We ran DFT-HSE06 on Ni3Co2Te8 [#12] and found that its highest Ni on-site moment magnitude within atom-centered spheres is 0.93 Bohr magnetons, its highest Co on-site moment magnitude within atom-centered spheres is 0.90 Bohr magnetons and its highest Te on-site moment magnitude within atom-centered spheres is 0.13 Bohr magnetons. We ran DFT-HSE06 on CuTiSnS4 [Imma] and found that its highest Ti on-site moment magnitude within atom-centered spheres is 0.70 Bohr magnetons. We ran DFT-HSE06 on NaTlCoCl4 [P21/m] and found that its highest Co on-site moment magnitude within atom-centered spheres is 2.58 Bohr magnetons. When Ag6MnF12 [R-3] is calculated with DFT-HSE06, the highest Mn on-site moment magnitude within atom-centered spheres is 2.62 Bohr magnetons and the highest Ag on-site moment magnitude within atom-centered spheres is 0.23 Bohr magnetons. We ran DFT-HSE06 on NiScInTe3 [Cmcm] and found that its highest Ni on-site moment magnitude within atom-centered spheres is 0.92 Bohr magnetons. When Ba3MgMo2O9 [#5] is calculated with DFT-HSE06, the highest Mo on-site moment magnitude within atom-centered spheres is 0.46 Bohr magnetons. When AgIrO3 [#2] is calculated with DFT-HSE06, the highest Ir on-site moment magnitude within atom-centered spheres is 0.74 Bohr magnetons and the highest O on-site moment magnitude within atom-centered spheres is 0.31 Bohr magnetons. We ran DFT-HSE06 on TlV2Br6 [#12] and found that its highest V on-site moment magnitude within atom-centered spheres is 2.52 Bohr magnetons. When Cs2MoBr5Cl [#42] is calculated with DFT-HSE06, the highest Mo on-site moment magnitude within atom-centered spheres is 1.40 Bohr magnetons. We ran DFT-HSE06 on IrV2S6 [#2] and found that its highest V on-site moment magnitude within atom-centered spheres is 0.90 Bohr magnetons. When Li6CoBr6Cl2 [#166] is calculated with DFT-HSE06, the highest Co on-site moment magnitude within atom-centered spheres is 2.68 Bohr magnetons. When Tl2InVBr6 [#2] is calculated with DFT-HSE06, the highest V on-site moment magnitude within atom-centered spheres is 1.85 Bohr magnetons.